LDA gives elpasolite Cs<sub>2</sub>NaInCl<sub>6</sub> a cell volume of 1074 Å³ and a number of atoms in the cell of 40.

HSE gives orthorhombic BaTl<sub>2</sub>Te<sub>4</sub> in #66 a cell volume V of 1106 Å³ and a number of atoms in the cell of 28.

HSE12s predicts that tetragonal HfTiSb in #129 has a unit-cell volume (6 atoms) of 119.8 Å³.

r²SCAN predicts that orthorhombic NaCdAs in #62 has a volume of the unit cell (Z = 4) of 271.9 Å³.

LDA predicts that trigonal ordered InP<sub>0.5</sub>As<sub>0.5</sub> in #156 has a unit cell volume of 103.3 Å³ and a number of atoms in the cell of 4.

r²SCAN predicts that Y12Pd6Al in Im-3 has a volume of the unit cell of 984.2 Å³ and a number of formula units Z of 2.

r²SCAN+rVV10 gives monoclinic Ag<sub>4</sub>Hg<sub>3</sub>Sn<sub>2</sub>Se<sub>9</sub> in #8 a cell volume V (36 atoms) of 1004 Å³.

r²SCAN gives pyrophanite (TiMnO<sub>3</sub>) in #148 (remark: not the ground state) a cell volume V (hexagonal axes, 30 atoms) of 323.0 Å³ and a volume per atom of 10.77 Å³.

GGA-PBEsol gives PdPtAgGa in I4/mmm a conventional cell volume (Z = 4) of 239.4 Å³.

r²SCAN predicts that trigonal V<sub>6</sub>CN in #149 has a cell volume V of 91.92 Å³ and a number of atoms in the cell of 8.

MACE-MPA-0 (machine-learned potential) predicts that cubic NbMo in #221 has a unit cell volume of 33.80 Å³ and a number of atoms in the cell of 2.

r²SCAN+rVV10 gives La3CTe in Pm-3m a conventional cell volume (Z = 1) of 136.4 Å³.